| crystal | space group | system | functional | remark | energy of substitution [eV] |
|---|---|---|---|---|---|
| intermetallic Ta5Mo | No. 12 | Sc substituting for Ta (site 3 of 3), 1 in 20 | DFT-r2SCAN | - | 0.80 |
| ZrTaNb4N6 (zirconium tantalum niobium nitride) | No. 156 | Sb substituting for Nb (site 4 of 4), 1 in 16 | r2SCAN-L | doubtful: it includes the strain energy of another functional's geometry | 6.40 |